Simulation summary

RbCa2Cl5 [Immm], (100) surface, 4.2 Å film by DFT-PBEsol => surface energy 0.18 J/m2
IrFeYSi$_2$ (100) [I-4m2], 6.0 Å thick film by DFT-PBEsol => surface energy 2.45 J/m2
CdIn3AsTe4 [P1], (001) surface by DFT-r2SCAN => surface energy 0.35 J/m2
half-Heusler TiPdSn [F-43m], (311) surface by DFT-r2SCAN (remark: may be polar) => surface energy 1.66 J/m2
Al$_2$Ag$_6$Co (107) [I4/mmm] by DFT-r2SCAN => surface energy 1.24 J/m2
Zn$_4$CdS$_2$Te$_3$ (11-20) [R3m], 8.3 Å thick film by Stillinger-Weber (force field) => surface energy 0.76 J/m2
CrPd4 [I4/m], (110) surface, 4.3 Å film by HISS (remark: not the ground state; doubtful: it includes the strain energy of another functional's geometry) => surface energy 1.52 J/m2
AlGe$_2$Si$_2$As (11-22) [P3m1] by DFT-r2SCAN (remark: may be polar) => surface energy 1.23 J/m2
Sn$_7$Ge$_{16}$WO$_{48}$ (001) [C2] by DFT-r2SCAN => surface energy 0.85 J/m2
Cs$_2$AsTe$_3$ (001) [P2$_1$/c] by r²SCAN+rVV10 => surface energy 0.25 J/m2
Zn$_5$CuPd$_3$ (110) [C2/m], alternative termination by DFT-r2SCAN => surface energy 1.24 J/m2
BaMg$_6$O$_{17}$P$_4$ (11-20) [R-3m] by DFT-r2SCAN => surface energy 0.65 J/m2